First-principles data

According to r2SCAN+U, Sr2MnTiO6 (space group P4/mmm) has an elastic constant (C11) of 350 GPa, an elastic constant (C12) of 107 GPa, an elastic constant (C13) of 106 GPa, an elastic constant (C33) of 350 GPa, an elastic constant (C44) of 128 GPa and an elastic constant (C66) of 128 GPa.
At the r2SCAN meta-GGA level, RuVO₄ (space group I4₁md) shows a density of 5.93 g/cm³, an energy above competing phases of 18 meV/atom, a cohesive energy of 5.62 eV/atom and a states at Fermi level of 0.38 per eV per atom.
At the r2SCAN meta-GGA level, Ta4NiPt (space group P4/mcc) (remark: metallic, and in good metals electrons carry most of the heat) shows a bulk over shear modulus of 2.29, a longitudinal sound speed of 4.82 km/s, a transverse sound speed of 2.53 km/s, a mean sound speed of 2.83 km/s, a Debye temperature of 331 K and a minimum lattice thermal conductivity of 0.85 W/(m K).
According to r2SCAN+rVV10 shifted to the HSE06 gap, K₂LiGeBr₅ (space group Cmc2₁) has a refractive index at 589 nm (along a) of 2.05, a refractive index at 589 nm (along b) of 2.02 and a refractive index at 589 nm (along c) of 1.98.
According to r2SCAN+D3(BJ), a (001)-oriented LiVSi₂O₆ pyroxene surface (9.9 Å thick film) has a surface electron affinity of 5.11 eV.
At the r2SCAN+rVV10 level, LaZrBi₃ (space group Pbcm) shows an electrons per atom (filled shells, La 5d) of 2.1, an electrons per atom (filled shells, La 4f) of 0.2, a band centre from the Fermi level (filled shells, La 4f) of -1.46 eV, an electrons per atom (filled shells, Zr 4d) of 3.1, a band centre from the Fermi level (filled shells, Zr 4d) of -1.81 eV and an electrons per atom (filled shells, Bi 6s) of 1.7.
At the r2SCAN with spin–orbit coupling level, conduction electrons in Pd₅SnSi (space group P4/mmm) (remark: The undoped crystal's own electrons and holes change the coefficient by 10 μV/K or more up to 10²¹ per cm³ at 300 K, up to 10²¹ at 600 K and up to 10²¹ at 900 K, and the second set's often at heavier doping and lower temperature too. Those values, of which some even have their sign reversed, hang on the overlap, and on giving electrons and holes the same relaxation time) shows a Seebeck coefficient at 600 K (doping 1e+18 per cm³) of 7 μV/K, a Seebeck coefficient at 600 K (doping 1e+19 per cm³) of 7 μV/K, a Seebeck coefficient at 600 K (doping 1e+20 per cm³) of 6 μV/K and a Seebeck coefficient at 600 K (doping 1e+21 per cm³) of -2 μV/K.
At the r2SCAN meta-GGA level, SrAg₉Zn₃ (space group C2/m) shows a mean Bader basin volume (Sr) of 18.6 Å³, a mean Bader basin volume (Ag) of 19.4 Å³ and a mean Bader basin volume (Zn) of 14.4 Å³.
At the r2SCAN with HSE06 band edges level, vanadium-site Si in Cu₃VTe₃S (space group R3m) (under the most favorable growth conditions for the defect) shows a formation energy with Fermi level at valence band top (charge 0) of 1.40 eV and a formation energy with Fermi level at valence band top (charge -1) of 1.46 eV.
At the r2SCAN meta-GGA level, YTi2Al4 (space group I4/mmm) shows a nearest neighbours (Al–Al) of 2.67 Å, a nearest neighbours (Ti–Ti) of 2.74 Å and a nearest neighbours (Y–Al) of 2.96 Å.
According to PET-MAD-S 1.6 (machine-learned potential), Cs₃TlF₄ (space group R3m) has an elastic constant C44 of 10.60 GPa, a Poisson's ratio (Hill average) of 0.319, a longitudinal speed of sound in a polycrystal of 2.514 km/s, a transverse speed of sound in a polycrystal of 1.295 km/s and an elastic Debye temperature of 145.1 K.
According to r2SCAN+U, Ca₂FeSbO₆ (space group P2₁/m) has an energy above hull of 19 meV/atom, a density of 5.01 g/cm³ and a formation energy with spin-orbit coupling of -2.449 eV/atom.